Computed values

Calculations on hexagonal AlGa2Sc6 (space group P-62m) with DFT (r2SCAN) yield a unit cell volume (9 atoms) of 191.4 Å³ and a volume per atom of 21.27 Å³.
Calculations on tetragonal LiNaH2 (space group P4/mmm) with MS2 yield a unit-cell volume of 43.93 Å³ and a number of formula units Z of 1.
With DFT (r2SCAN), we obtain for ZnIn2SeS3 (space group P21/m) a cell volume (Z = 2) of 343.8 Å³ and a volume per atom of 24.56 Å³.
Calculations on cubic SnFe3 (space group Fm-3m) with DFT (PBE) yield a volume of the unit cell (Z = 4) of 218.7 Å³ and a volume per atom of 13.67 Å³.